DFT results

formula  symmetry  case  theory  remark  result  observed
Al5Au7La  Imm2  -  r²SCAN  -  mass per unit volume 11.79 g/cc; decomposition energy ΔEd (compound minus competing phases) 43 meV/atom; E_coh 4.05 eV per atom; Fermi-level density of states 0.26 per eV per atom  -
CsMnN2  Cmce  -  r²SCAN  -  mean combined spin moment of each Mn atom and the polarization it induces 1.01 μB  -
CrCl3  C2/m  -  PBE+U  -  E_form -1.44 eV per atom  formation enthalpy = -560 kJ/mol (monoclinic)
La6WO12  R-3  O vacancy, site 18f at 0.04 0.81 0.4  r2SCAN with HSE06 band edges  further charges may be stable  emission linewidth at 300 K for hole capture by the +1 charge state 0.51 eV  -